{"formula": "Cl1 H2 I3 Y2", "sg": "P3m1", "xc": "HSE06+D3", "unit cell volume [Å³]": 202.0, "number of formula units Z": 1}
{"formula": "Ge3 Sn1", "sg": "P3m1", "xc": "PBEsol", "volume of the conventional unit cell [Å³]": 102.7, "number of formula units Z": 1}
{"formula": "Ge2 Ni1 Zr6", "sg": "P-62m", "xc": "PBEsol", "unit cell volume (Z = 1) [Å³]": 171.8}
{"formula": "As1 Ga1 In1 N1", "sg": "I212121", "xc": "PBE+D3(BJ)", "unit cell volume (Z = 4) [Å³]": 308.3}